Calculated properties

According to SOGGA11, Ba1 Sc1 Zn4 (Pmmm, orthorhombic) has a cell volume per atom of 24 A^3/atom.